hexagonal MgPtMoO6 in P6322 | r²SCAN | V/N: 12 Å3/atom
G-phase Hf6Co16Ge7 | r²SCAN | V/N: 13 Å3/atom
monoclinic Rb2YNpSe4 in P2/m | r2SCAN+rVV10 | V/N: 31 Å3/atom
tetragonal CrIr2Pt in P4/mmm | r²SCAN | V/N: 14 Å3/atom
trigonal Co2PbGe2 in P-3m1 | SevenNet-l3i5 (machine-learned potential) | V/N: 17 Å3/atom
Gd2S2Te in I4/mmm | PET-OMat-S (machine-learned potential) | V/N: 28 Å3/atom
Zr3InN in P-1 | r²SCAN | V/N: 19 Å3/atom
orthorhombic Li3HF2 in Immm | SevenNet-0 (machine-learned potential) | V/N: 8 Å3/atom